ScNi2CuAu2 (space group Cm)
functional: DFT-r2SCAN
density: 11.83 g/cm³
energy above competing phases: 74 meV/atom
cohesive energy: 4.38 eV/atom
states at Fermi level: 0.39 per eV per atom

LaIrAs (lanthanum iridium arsenide) (space group P2₁3)
functional: r2SCAN+rVV10
density: 10.00 g/cm³
energy above competing phases: 132 meV/atom
cohesive energy: 6.05 eV/atom
states at Fermi level: 0.34 per eV per atom

Ca₂₆AuS₂₇ (calcium gold sulfide) (space group I4/mmm)
functional: DFT-r2SCAN
density: 2.82 g/cm³
cohesive energy: 4.88 eV/atom

potassium pentafluoroantimonate(III) (space group Cmcm)
functional: DFT-PBE
density: 3.19 g/cm³
energy above competing phases: 8 meV/atom
cohesive energy: 3.90 eV/atom

cubic potassium hexafluorosilicate
functional: DFT-r2SCAN
density: 2.82 g/cm³
energy above competing phases: -73 meV/atom
cohesive energy: 4.71 eV/atom
measured: density 2.66 g/cm³ (cubic)

Pd3In7 (space group Im-3m)
functional: DFT-PBE
density: 8.40 g/cm³
energy above competing phases: -34 meV/atom
cohesive energy: 3.12 eV/atom
states at Fermi level: 0.19 per eV per atom

Ru₂VGe (ruthenium vanadium germanide) (space group Fm3̄m)
functional: DFT-PBE
density: 9.89 g/cm³
energy above competing phases: -77 meV/atom
cohesive energy: 6.00 eV/atom
states at Fermi level: 0.71 per eV per atom

Cd₂FeO₄ (cadmium iron oxide) (space group C2/c)
functional: r2SCAN+U
density: 6.30 g/cm³